Simulation summary

ScHfNi4Al2 (P-6m2) by SevenNet-l3i5 (machine-learned potential) → unit-cell volume 116.3 Å³, number of formula units Z 1
diamond-cubic Ge (Fd-3m) by DFT (PBEsol) → cell volume (8 atoms) 185.4 Å³, volume per atom 23.18 Å³
orthorhombic La1 Sr1 Tl1 Zn1 (Cmcm) by DFT (r2SCAN) → unit cell volume (Z = 4) 517.1 Å³, volume per atom 32.32 Å³
Ti2Co4AgIr (P4/mmm) by MACE-MPA-0 (machine-learned potential) → unit cell volume (Z = 1) 103.4 Å³, volume per atom 12.93 Å³
orthorhombic H1 Sb1 (Ama2) by rev-vdW-DF2 → conventional cell volume 166.1 Å³, number of atoms in the cell 8, volume per atom 20.77 Å³
monoclinic Ge1 Sn1 (C2/m) by DFT (PBEsol) → volume of the conventional unit cell 180.1 Å³, number of formula units Z 4
rhombohedral In2 N4 Sc1 Y1 (R-3m) by DFT (PBEsol) → unit cell volume (hexagonal axes, 48 atoms) 607.0 Å³
TaNb3 (Fm-3m) by DFT (r2SCAN) → volume of the unit cell 292.0 Å³, number of atoms in the cell 16, volume per atom 18.25 Å³
monoclinic Al1 Bi1 In1 P1 (Cm) by r²SCAN+rVV10 → unit cell volume 227.3 Å³, number of atoms in the cell 8, volume per atom 28.41 Å³
half-Heusler LiAlSi by DFT (r2SCAN) → cell volume 206.9 Å³, number of formula units Z 4
tetragonal Cu4 Pt3 (I4/mmm) by MEAM (force field) → unit cell volume 186.1 Å³, number of atoms in the cell 14, volume per atom 13.29 Å³
tetragonal Ag1 Bi4 Ni1 (P4/mmm) by SevenNet-l3i5 (machine-learned potential) → cell volume V 165.2 Å³, number of formula units Z 1
trigonal C1 Nb4 P1 Sb2 (P-3m1) by LAK → cell volume 145.3 Å³, number of formula units Z 1, volume per atom 18.16 Å³
tetragonal Co1 Ga5 Lu1 (P4/mmm) by DFT (r2SCAN) → volume of the unit cell 114.7 Å³, number of atoms in the cell 7
trigonal Ba3 O5 Tl4 (P-3m1) by r²SCAN+rVV10 → unit-cell volume (12 atoms) 265.0 Å³, volume per atom 22.08 Å³
orthorhombic Ag1 Nb1 O3 (Pbcm) by BLYP → volume of the unit cell 526.8 Å³, number of formula units Z 8
rhombohedral ordered Ga0.5Al0.5N (R3m) by DFT (r2SCAN) → conventional cell volume (hexagonal axes) 131.0 Å³, number of atoms in the cell 12
Nb2MoRu9 (P-3m1) by DFT (PBEsol) → unit-cell volume (12 atoms) 169.5 Å³, volume per atom 14.13 Å³
trigonal Ca1 Mg2 N2 O8 (P-3) by MACE-MPA-0 (machine-learned potential) → volume of the conventional unit cell 161.3 Å³, number of formula units Z 1, volume per atom 12.41 Å³
holmium orthoferrite (HoFeO3) by DFT (PBEsol) → volume of the conventional unit cell (20 atoms) 216.6 Å³, volume per atom 10.83 Å³
WMoS4 (C2/m) by vdW-DF-cx → cell volume 423.5 Å³, number of formula units Z 4
monoclinic Hf1 Se2 Ta1 Te2 (P2/m) by r²SCAN+D3(BJ) → unit cell volume 156.7 Å³, number of formula units Z 1, volume per atom 26.11 Å³
cubic Au7 Nb1 (Im-3m) by DFT (r2SCAN) → volume of the conventional unit cell (Z = 2) 282.4 Å³
orthorhombic Mo1 W5 (Cmmm) by DFT (PBEsol) → cell volume (Z = 2) 187.9 Å³